Calculations on Pt4NiAg in P4/mmm with r²SCAN yield a unit cell volume of 89.08 Å³, a number of formula units Z of 1 and a volume per atom of 14.85 Å³.
With r²SCAN, we obtain for pyroxene CaZnGe2O6 a conventional cell volume (Z = 4) of 477.6 Å³.
Calculations on TiMo4 in R-3m with r²SCAN yield a volume of the unit cell (hexagonal axes, Z = 3) of 234.1 Å³ and a volume per atom of 15.61 Å³.
With MACE-MPA-0 (machine-learned potential), we obtain for CaHfCu7Hg3 in Pm a volume of the unit cell (12 atoms) of 205.2 Å³ and a volume per atom of 17.10 Å³.
Calculations on FeCoNi in P3m1 with GGA-PBEsol yield a volume of the conventional unit cell of 31.88 Å³ and a number of atoms in the cell of 3.
Calculations on FeCu4S4 in I-42m with r²SCAN+rVV10 yield a unit cell volume of 295.4 Å³ and a number of formula units Z of 2.
With r²SCAN+D3(BJ)-ATM, we obtain for Ta5Nb in P2/m a unit cell volume of 107.4 Å³ and a number of formula units Z of 1.
Calculations on ZrGe4SiN8 in R3m with SCAN+rVV10 yield a unit cell volume (hexagonal axes) of 433.5 Å³, a number of atoms in the cell of 42 and a volume per atom of 10.32 Å³.
Calculations on LiTaO3 in P21/c with GGA-PBEsol yield a unit cell volume (40 atoms) of 481.1 Å³.
Calculations on L12 Fe3Pt with PET-OMat-S (machine-learned potential) yield a unit-cell volume of 52.23 Å³ and a number of formula units Z of 1.
With rVV10, we obtain for Sb2S3 in Pmn21 a unit cell volume of 299.1 Å³, a number of formula units Z of 2 and a volume per atom of 29.91 Å³.
Calculations on Zr3C2 in Immm with PET-OMat-S (machine-learned potential) yield a conventional cell volume of 157.0 Å³ and a number of atoms in the cell of 10.
With GGA-PBEsol, we obtain for Nb2CGa MAX phase in P63/mmc a conventional cell volume (8 atoms) of 113.4 Å³.
With GGA-PBEsol, we obtain for RuPdGe2Si2 in R-3m a unit cell volume (hexagonal axes) of 292.3 Å³, a number of formula units Z of 3 and a volume per atom of 16.24 Å³.
With r²SCAN, we obtain for YAgSeS in P21 a volume of the conventional unit cell of 186.0 Å³, a number of atoms in the cell of 8 and a volume per atom of 23.25 Å³.
With HSE, we obtain for BeZn3SeS3 in Pmm2 a cell volume of 153.3 Å³ and a number of formula units Z of 1.